Simulation summary

r2SCAN+rVV10+SOC gives MnPtSe$_4$ (space group No. 10) (remark: not the ground state) a total spin moment per formula unit of 3.07 μB.
r2SCAN+rVV10 predicts that MnTlCs$_2$ICl$_5$ (space group No. 123) has a net moment of 0.00 μB/formula unit.
DFT (r2SCAN) predicts that Ga$_6$GeAs$_4$Se$_5$ (space group No. 44) has a total magnetic moment of 0.00 μB per formula unit.
hybrid DFT (HSE06) gives Sr$_3$SiO (space group No. 185) a magnetic moment of 0.00 μB/formula unit.
DFT-PBEsol predicts that CuCo (space group No. 129) (remark: another spin order may be lower) has a total spin moment of 1.48 μB/formula unit.
r2SCAN+U gives IrFeRa$_3$O$_7$ (space group No. 107) a magnetic moment of 0.00 μB per formula unit.
r2SCAN+U+rVV10 predicts that CoPa6Cl15 (space group Im-3m) has a net moment per formula unit of 2.00 μB.
M06-SX predicts that BaV2F6 (space group P-31m) (remark: not the ground state) has a net magnetic moment of 6.00 μB per formula unit.
hybrid DFT (HSE06) gives LiSbO$_3$ (space group No. 70) a total spin moment per formula unit of 0.00 μB.
DFT (r2SCAN) gives Ga$_3$IrBa (space group No. 63) a magnetic moment of 0.00 μB/formula unit.
r2SCAN+rVV10 gives BaN$_3$Cl (space group No. 11) a total magnetic moment of 0.00 μB per formula unit.
r2SCAN+rVV10 gives Cs2PdBr3Cl (space group Cmc21) a total magnetic moment of 0.00 μB/formula unit.
DFT (r2SCAN) gives Sc16Al5N12 (space group Pmma) a net magnetic moment of 0.00 μB per formula unit.
DFT-PBEsol predicts that CrBr$_2$ (space group No. 136) (remark: doubtful: it relaxed to a cell whose proportions differ from the given one's by over 8%) has a net magnetisation per formula unit of 4.00 Bohr magnetons.
DFT (r2SCAN) predicts that VLi$_2$NaF$_6$ (space group No. 14) (remark: another spin order may be lower) has a net magnetic moment of 2.0 μB per formula unit.
hybrid DFT (HSE06) predicts that UPS (space group No. 129) has a magnetic moment per formula unit of 2.07 μB.